Calculated properties

r2SCAN+rVV10 shifted to the HSE06 gap gives monoclinic barium indium phosphide (BaIn2P2) [P2_1/m] a calculated absorption onset energy minus bandgap of 0.54 eV, a threshold energy for direct absorption of 10 per micrometer of 2.23 eV, a direct absorption coefficient at 589 nm of 7.8 per μm and an ideal solar conversion efficiency of a 0.5 micron thick PV cell without phonon-assisted absorption of 20.5 %.
r2SCAN+rVV10 shifted to the HSE06 gap gives monoclinic CmS2Br2 [C2/m] a calculated absorption onset energy minus bandgap of 0.02 eV, a threshold energy for direct absorption of 10 per micrometer of 3.30 eV, a direct absorption coefficient at 589 nm of 0.00 per μm and an ideal solar conversion efficiency of a 0.5 micron thick PV cell without phonon-assisted absorption of 9.9 %.
r2SCAN+rVV10 shifted to the HSE06 gap gives monoclinic TcCs2I4Br2 [C2/m] a calculated absorption onset energy minus bandgap of 0.23 eV, a threshold energy for direct absorption of 10 per micrometer of 2.20 eV, a direct absorption coefficient at 589 nm of 1.6 per μm and an ideal solar conversion efficiency of a 0.5 micron thick PV cell without phonon-assisted absorption of 19.2 %.
r2SCAN shifted to the HSE06 gap with spin–orbit coupling gives rhombohedral intermetallic Li3Mg5PbBi3 [R3m] a calculated absorption onset energy minus bandgap of 0.46 eV, a threshold energy for direct absorption of 10 per micrometer of 1.56 eV, a direct absorption coefficient at 589 nm of 22 per μm and an ideal solar conversion efficiency of a 0.5 micron thick PV cell without phonon-assisted absorption of 1.0 %.
r2SCAN+rVV10 shifted to the HSE06 gap predicts that monoclinic sodium silver hafnium fluoride (NaAg2HfF8) [P2/m] has a calculated absorption onset energy minus bandgap of 0.01 eV and a threshold energy for direct absorption of 10 per micrometer of 1.18 eV.
r2SCAN shifted to the HSE06 gap predicts that LiAg2PdCl6 [P1] has a calculated absorption onset energy minus bandgap of 0.13 eV, a threshold energy for direct absorption of 10 per micrometer of 1.88 eV, a direct absorption coefficient at 589 nm of 12 per μm and an ideal solar conversion efficiency of a 0.5 micron thick PV cell without phonon-assisted absorption of 25.5 %.
r2SCAN shifted to the HSE06 gap predicts that trigonal PdPbTeO6 [P-31c] has a calculated absorption onset energy minus bandgap of 0.39 eV, a threshold energy for direct absorption of 10 per micrometer of 2.74 eV, a direct absorption coefficient at 589 nm of 0.00 per μm and an ideal solar conversion efficiency of a 0.5 micron thick PV cell without phonon-assisted absorption of 7.9 %.
r2SCAN shifted to the HSE06 gap gives triclinic Bi2O7Se [P1] a calculated absorption onset energy minus bandgap of 0.18 eV, a threshold energy for direct absorption of 10 per micrometer of 2.17 eV, a direct absorption coefficient at 589 nm of 5.9 per μm and an ideal solar conversion efficiency of a 0.5 micron thick PV cell without phonon-assisted absorption of 22.9 %.
r2SCAN+rVV10 shifted to the HSE06 gap gives TlSe-type thallium indium disulfide a calculated absorption onset energy minus bandgap of 1.38 eV, a threshold energy for direct absorption of 10 per micrometer of 3.18 eV, a direct absorption coefficient at 589 nm of 0.090 per μm and an ideal solar conversion efficiency of a 0.5 micron thick PV cell without phonon-assisted absorption of 5.6 %.
r2SCAN+U shifted to the HSE06 gap predicts that trigonal mercury iron plutonium oxide (HgFePuO6) [P-31c] has a calculated absorption onset energy minus bandgap of 0.19 eV, a threshold energy for direct absorption of 10 per micrometer of 2.53 eV, a direct absorption coefficient at 589 nm of 0.062 per μm and an ideal solar conversion efficiency of a 0.5 micron thick PV cell without phonon-assisted absorption of 17.2 %.
r2SCAN+rVV10 shifted to the HSE06 gap gives orthorhombic barium holmium telluride (BaHo2Te4) [Pnma] (remark: 4f levels left out) a calculated absorption onset energy minus bandgap of 0.79 eV, a threshold energy for direct absorption of 10 per micrometer of 2.72 eV, a direct absorption coefficient at 589 nm of 0.94 per μm and an ideal solar conversion efficiency of a 0.5 micron thick PV cell without phonon-assisted absorption of 13.8 %.
r2SCAN+rVV10 shifted to the HSE06 gap gives monoclinic palladium tin sulfide (PdSnS3) [C2/m] a calculated absorption onset energy minus bandgap of 0.46 eV, a threshold energy for direct absorption of 10 per micrometer of 2.85 eV, a direct absorption coefficient at 589 nm of 0.00 per μm and an ideal solar conversion efficiency of a 0.5 micron thick PV cell without phonon-assisted absorption of 10.8 %.